First-principles data

Within DFT-r2SCAN, Sn2IF3 (C222_1, no. 20) is found to have a bulk modulus of 13 GPa.
Within DFT-r2SCAN, Rh4La3CaO12 (Pm, no. 6) is found to have a mean Bader charge (Ca) of 1.61 e, a mean Bader charge (La) of 2.16 e, a mean Bader charge (Rh) of 1.39 e and a mean Bader charge (O) of -1.14 e.
Within ensemble Monte Carlo (on r2SCAN's valleys corrected by HSE06), AlZnAsSe (R3m, no. 160) is found to have a mean velocity of electrons over their first 50 nm at 100 kV/cm of 2.95 10⁷ cm/s and a drift velocity of electrons at 100 kV/cm of 1.08 10⁷ cm/s.
Within DFT-HSE06, TaKFr2Te4 (I-42m, no. 121) is found to have a calculated band gap of 2.11 eV.
ReTi2Sr3O9 (P-3m1, no. 164) was studied in r2SCAN+U, where its gain of the lowest order found, collinear or not, over the try's own equals 17.5 meV per magnetic atom, its gain of a non-collinear order with the crystal held equals 11.3 meV per magnetic atom, its angle between the nearest spins that lie on no one line equals 120 °, its gain of a non-collinear order over the lowest collinear one equals 11.1 meV per magnetic atom, its gain of a non-coplanar order over the lowest flat or collinear one equals 0.0 meV per magnetic atom and its lead of the lowest order, collinear or not, over parallel spins equals 158 meV per magnetic atom.
Within DFT-r2SCAN, Ru2Sc2Ba5O13 (Cmcm, no. 63) is found to have a density of 6.29 g/cm³, an energy above competing phases of -15 meV/atom and a cohesive energy of 5.86 eV/atom.
Mo2N on H-terminated diamond(001) was studied in r2SCAN with HSE06 band edges (remark: this method failed its lab check), where its electron barrier equals 4.83 eV and its hole barrier equals 0.46 eV.
Within r2SCAN with HSE06 band edges, a S-site vacancy (VS) in arsenopyrite FeAsS is found to have a transition level above valence band (+1/0) of 0.60 eV, a transition level below conduction band (+1/0) of 0.68 eV, a transition level above valence band (0/-1) of 0.75 eV, a transition level below conduction band (0/-1) of 0.53 eV, a transition level above valence band (-1/-2) of 1.19 eV and a transition level below conduction band (-1/-2) of 0.10 eV.
Within DFT-r2SCAN, La2Mg3Pt2Al (Cm) is found to have a unscreened plasma energy of free electrons of 3.00 eV, a least unscreened plasma energy over polarisations of 2.42 eV, a lowest plasmon of 12.42 eV, a plasmonic quality −ε1/ε2 at 633 nm of 0.09, a sunlight absorbed by an opaque piece of 41 % and a daylight through a 10 nm film of 24 %.
Within r2SCAN+rVV10 with HSE06 band edges, K on Ba's site in BaSc2Te4 (Pnma) (in the growth that favours it most) is found to have a formation energy with Fermi level at valence band top (charge 0) of 0.25 eV and a formation energy with Fermi level at valence band top (charge -1) of 0.27 eV.
CaSiS3 (Pm-3m, no. 221) was studied in DFT-HSE06, where its volume equals 19.2 Å³ per atom.
A Mg–vacancy defect pair (MgIn–VP) in InP was studied in DFT-HSE06, where its binding energy (positive if they attract) (Mg_In(-1) + v_P(+3) → Mg_In–v_P(+2)) equals 1.02 eV and its binding energy (positive if they attract) (Mg_In(-1) + v_P(+1) → Mg_In–v_P(0)) equals 0.59 eV.